Calculated properties

Formula & Space group & Method & Remark & Theoretical onset–gap separation (E$_{onset}$ − E$_{gap}$) [eV] & Direct absorption edge (α = 10 μm⁻¹) [eV] & Direct contribution to the absorption coefficient at 589 nm [per μm] & Ideal solar conversion efficiency of a 0.5 micron thick PV cell without phonon-assisted absorption [%] \\
\hline
monoclinic AgVP$_2$S$_6$ & P2/c & r2SCAN+rVV10 shifted to the HSE06 gap & - & 0.12 & 1.78 & 8.7 & 27.1 \\
orthorhombic CsBi$_3$Se$_5$ & Pnma & r2SCAN shifted to the HSE06 gap + SOC & - & 0.11 & 1.62 & 39 & 26.9 \\
La3YTe6 & Pnnm & r2SCAN+rVV10 shifted to the HSE06 gap & - & 0.59 & 2.19 & 7.6 & 9.5 \\
tetragonal LiP$_7$ & I4$_1$/acd & r2SCAN shifted to the HSE06 gap & - & 0.10 & 2.61 & 0.00 & 12.5 \\
Na2Tl3InBr6 & C2/m & r2SCAN+rVV10 shifted to the HSE06 gap & - & 0.14 & 3.46 & 0.00 & 10.8 \\
Rb3NaOs2O8 & P-3m1 & r2SCAN shifted to the HSE06 gap & - & 0.08 & 2.70 & 0.00 & 10.0 \\
Sr₂TbPaP₄ & P2/m & r2SCAN+rVV10 shifted to the HSE06 gap & 4f levels left out & 0.18 & 1.54 & 34 & 20.4 \\
triclinic C$_{11}$H$_8$Br$_3$O$_7$Re & P-1 & r2SCAN+rVV10 shifted to the HSE06 gap & - & 0.01 & 2.74 & 0.00 & 9.1 \\